PbSi8C (R3m) / GGA-PBEsol / elastic constant C$_{44}$ 27.22 GPa / Poisson's ratio (Hill) 0.319 / longitudinal acoustic velocity (polycrystalline average) 5.856 km s⁻¹ / speed of sound (shear waves, polycrystal) 3.021 km s⁻¹ / Debye temperature Θ$_D$ from the average sound velocity 374.2 K
Nb2Ga (I4/mmm) / PET-OMAD-S (machine-learned potential) / elastic constant C$_{44}$ 52.22 GPa / Poisson's ratio (Hill) 0.342 / longitudinal acoustic velocity (polycrystalline average) 5.132 km s⁻¹ / speed of sound (shear waves, polycrystal) 2.513 km s⁻¹ / Debye temperature Θ$_D$ from the average sound velocity 327.9 K
RbZnP (P4/nmm) / optPBE-vdW / elastic constant C$_{44}$ 7.62 GPa / Poisson's ratio (Hill) 0.282 / longitudinal acoustic velocity (polycrystalline average) 3.320 km s⁻¹ / speed of sound (shear waves, polycrystal) 1.830 km s⁻¹ / Debye temperature Θ$_D$ from the average sound velocity 207.9 K
MgHf$_2$Ni$_4$Al (P-3m1) / SevenNet-l3i5 (machine-learned potential) / elastic constant C$_{44}$ 42.58 GPa / Poisson's ratio (Hill) 0.373 / longitudinal acoustic velocity (polycrystalline average) 4.861 km s⁻¹ / speed of sound (shear waves, polycrystal) 2.186 km s⁻¹ / Debye temperature Θ$_D$ from the average sound velocity 297.3 K
MgPt$_2$In (I4/mmm) / SevenNet-l3i5 (machine-learned potential) / elastic constant C$_{44}$ 54.78 GPa / Poisson's ratio (Hill) 0.379 / longitudinal acoustic velocity (polycrystalline average) 3.898 km s⁻¹ / speed of sound (shear waves, polycrystal) 1.719 km s⁻¹ / Debye temperature Θ$_D$ from the average sound velocity 225.3 K
In$_5$AlP$_3$Sb$_3$ (P3m1) / GGA-PBEsol / elastic constant C$_{44}$ 22.14 GPa / Poisson's ratio (Hill) 0.299 / empirically estimated Vickers hardness 3.748 GPa / longitudinal acoustic velocity (polycrystalline average) 4.138 km s⁻¹ / speed of sound (shear waves, polycrystal) 2.214 km s⁻¹ / Debye temperature Θ$_D$ from the average sound velocity 239.8 K
Hf3ZrFe4 (P4/mmm) / MACE-MPA-0 (machine-learned potential) / elastic constant C$_{44}$ 65.24 GPa / Poisson's ratio (Hill) 0.274 / longitudinal acoustic velocity (polycrystalline average) 4.655 km s⁻¹ / speed of sound (shear waves, polycrystal) 2.596 km s⁻¹ / Debye temperature Θ$_D$ from the average sound velocity 344.8 K
Y6Ga3O2 (I4/mmm) / SevenNet-l3i5 (machine-learned potential) / elastic constant C$_{44}$ 14.04 GPa / Poisson's ratio (Hill) 0.350 / longitudinal acoustic velocity (polycrystalline average) 4.613 km s⁻¹ / speed of sound (shear waves, polycrystal) 2.213 km s⁻¹ / Debye temperature Θ$_D$ from the average sound velocity 260.5 K
FePdNi$_2$ (P4/mmm) / EAM (force field) / elastic constant C$_{44}$ 82.06 GPa / Poisson's ratio (Hill) 0.340 / longitudinal acoustic velocity (polycrystalline average) 4.774 km s⁻¹ / speed of sound (shear waves, polycrystal) 2.349 km s⁻¹ / Debye temperature Θ$_D$ from the average sound velocity 340.6 K
SnSi$_{13}$ (R3m) / GGA-PBEsol / elastic constant C$_{44}$ 47.35 GPa / Poisson's ratio (Hill) 0.257 / empirically estimated Vickers hardness 7.594 GPa / longitudinal acoustic velocity (polycrystalline average) 7.489 km s⁻¹ / speed of sound (shear waves, polycrystal) 4.281 km s⁻¹ / Debye temperature Θ$_D$ from the average sound velocity 514.0 K
MnSn$_4$ (Im-3m) / GGA-PBEsol / elastic constant C$_{44}$ 26.36 GPa / largest local spin magnetic moment μ$_{spin}$ 3.122 Bohr magnetons / Poisson's ratio (Hill) 0.277 / longitudinal acoustic velocity (polycrystalline average) 3.657 km s⁻¹ / speed of sound (shear waves, polycrystal) 2.032 km s⁻¹ / Debye temperature Θ$_D$ from the average sound velocity 231.9 K
Ti$_4$Fe (I4/m) / PET-OMat-S (machine-learned potential) / elastic constant C$_{44}$ 39.86 GPa / Poisson's ratio (Hill) 0.402 / longitudinal acoustic velocity (polycrystalline average) 5.455 km s⁻¹ / speed of sound (shear waves, polycrystal) 2.213 km s⁻¹ / Debye temperature Θ$_D$ from the average sound velocity 299.4 K